Ca2IrCuGa in Imm2 | r2SCAN | closest Ir–Ga contact distance: 2.47 Å | closest Cu–Ga contact distance: 2.55 Å | closest Ca–Cu contact distance: 3.03 Å
Y3Ga9Al2 in Immm, (0 1 1) face, terminated by a half layer of Ga over Ga and Y | r2SCAN | electron work function: 4.25 eV
4H-carborundum, arsenic interstitial (As_{i}) | r2SCAN with HSE06 band edges (remark: further charges may be stable) | E(+/0) - E_VBM: 1.90 eV | E_CBM - E(+/0): 1.25 eV
TaIr5Al4 in P4/mmm | r2SCAN | unscreened plasma energy of the conduction electrons: 5.33 eV | smallest principal Drude plasma energy ħω_p: 5.20 eV | solar absorptance at zero transmittance: 47 % | visible light transmittance of a 10 nm film: 30 % | width of the hyperbolic frequency range: 0.00 eV | mean ε2 over 800–2500 nm (interband only, no Drude term): 16
Gd2TaO5 in Pnma | r2SCAN | net magnetization: 0.00 μ_B/atom
BiAuHfTe4 in Pnma | r2SCAN+rVV10 | formation energy from the elements: -0.49 eV atom⁻¹
Cd2HgSe3 in Cc, -1.5% biaxial strain parallel to (001) | r2SCAN | cell volume per atom: 28.6 A^3/atom
AuSiP in R3m | r2SCAN | centre wavenumber of the strongest Raman band: 558 cm⁻¹ | percent of the area under the Raman spectrum due to the strongest band: 31 | scattering efficiency of the strongest Raman line: 580 ×10⁻⁹ per cm per sr | summed Raman efficiency ΣS_i (all peaks): 1900 ×10⁻⁹ per cm per sr | average ion-clamped dielectric constant: 12.14
AgAuSb4 in P21/c | r2SCAN+rVV10 | 4d orbital population per Ag atom (occupied states): 9.7 | centroid of the occupied Ag 4d PDOS (E_F = 0): -5.54 eV | 5d orbital population per Au atom (occupied states): 9.5 | centroid of the occupied Au 5d PDOS (E_F = 0): -5.50 eV | 5s orbital population per Sb atom (occupied states): 1.8 | centroid of the occupied Sb 5s PDOS (E_F = 0): -9.27 eV
NaRhS2 in R-3m | PBEsol (remark: without LO-TO splitting) | top zone-centre optical mode: 325 cm⁻¹
Ti2Ta2C3 in C2/m | r2SCAN | 3d-projected local density of states at the Fermi level per eV per titanium atom: 0.55 | 5d-projected local density of states at the Fermi level per eV per tantalum atom: 0.33 | 2p-projected local density of states at the Fermi level per eV per carbon atom: 0.050
TiAl(110) on top of AgCu2PS4(010) | r2SCAN+rVV10 (remark: this method failed a lab check: work of separation) | ideal work of separation (W_sep): 2.08 J m-2
ordered Ba0.5Sr0.5Zn5 in Pmmm | r2SCAN | resistivity–mean free path product along the worst axis: 20.2 ×10⁻¹⁶ Ω m²
CaMnRuGe2 in I-4m2, FM configuration | PBEsol | cell volume per atom: 17.3 A^3/atom
Sc2S3 in P-1, holes | HSE06+SOC | maximum PF/τ at room temperature: 6.3 ×10¹⁰ W/(m K² s) | maximum PF/τ at 600 K: 18 ×10¹⁰ W/(m K² s) | maximum PF/τ at 900 K: 33 ×10¹⁰ W/(m K² s)
BaSm2PtO5 in P4/mbm, (0 0 1) face, terminated by a half layer of O over Sm2O and, on the other side, terminated by a half layer of O over BaPt | r2SCAN | average surface energy: 1.54 J m-2 | depth of empty surface states below the conduction band minimum: 1.68 eV | mean surface stress (f_xx + f_yy)/2 (tension positive): -0.1 N/m
K2In2SnO6 in C2/m | r2SCAN | energy spacing of the two uppermost valence bands: 0.04 eV
CaY3Rh4 in P4/mmm | r2SCAN | EFG tensor eigenvalue V_zz for Ca: -0.14 ×10²¹ V/m² | asymmetry parameter η of the Ca EFG tensor: 0.00 | Ca quadrupolar coupling constant C_Q (absolute value): 0.138 MHz | highest NQR transition frequency for Ca: 0.030 MHz | EFG tensor eigenvalue V_zz for Rh: 0.98 ×10²¹ V/m² | asymmetry parameter η of the Rh EFG tensor: 0.89
V2Se3 in R-3c | r2SCAN | density of states N(E) averaged over approximately E_F ± 0.2 eV: 0.831 states/eV per atom
Pb5(PO4)3Br in P63/m | r2SCAN | 2p orbital population per O atom (occupied states): 5.0 | VBM-referenced center of mass of the occupied O 2p partial DOS: -2.92 eV | 4p orbital population per Br atom (occupied states): 5.4 | VBM-referenced center of mass of the occupied Br 4p partial DOS: -1.33 eV
CsOsF8 in P4/nmm | r2SCAN | maximum spin moment within an atomic sphere: 0.48 Bohr magnetons
ZrIr6Si4 in P-6m2 | r2SCAN | electronic density of states at the Fermi level N(E_F): 0.45 per eV per atom
ZrCoAl5 in P4/mmm | r2SCAN | ε′(633 nm): 3.2 | imaginary part of the dielectric constant at a wavelength of 633 nm: 17
SrYPd2 in P4/mmm | r2SCAN+rVV10 | incompressibility: 64 GPa